Computed values

## La₄N₃ (space group Pm-3m)
SCAN+rVV10 results
cell volume V (Z = 1): 144.5 Å³

## InGaS₂ (space group I4/mcm)
DFT-PBEsol results
cell volume V: 356.7 Å³
number of atoms in the cell: 16

## Ga₃Al₂SbAs₄ (space group C2)
DFT (r2SCAN) results
cell volume V: 479.4 Å³
number of formula units Z: 2

## TaCoCu (space group Cmcm)
PET-OMat-S (machine-learned potential) results
cell volume V: 316.7 Å³
number of atoms in the cell: 24

## Mg₂OS (space group I-42d)
DFT (r2SCAN) results
cell volume V: 260.7 Å³
number of formula units Z: 4

## Cs₂Ba₂Cu₃F₁₂ (space group C2/m)
DFT-PBE results
cell volume V: 650.9 Å³
number of formula units Z: 2

## PbHgSSe (space group Pmm2)
DFT-PBEsol results
cell volume V (4 atoms): 101.1 Å³

## CdZn₃SnO₆ (space group R3m)
hybrid DFT (HSE06) results
cell volume V (hexagonal axes): 416.4 Å³
number of formula units Z: 3

## MgHfO₃ (space group Pm-3m)
DFT-PBE results
cell volume V (5 atoms): 67.37 Å³

## Sr2InBi5 (space group Cmmm)
DFT (r2SCAN) results
cell volume V: 507.2 Å³
number of atoms in the cell: 16
volume per atom: 31.70 Å³

## BaCdTi2O6 (space group R3)
DFT (r2SCAN) results
cell volume V (hexagonal axes): 367.2 Å³
number of atoms in the cell: 30

## MgZn₄S₅ (space group R3m)
DFT (r2SCAN) results
cell volume V (hexagonal axes): 604.8 Å³
number of atoms in the cell: 30
volume per atom: 20.16 Å³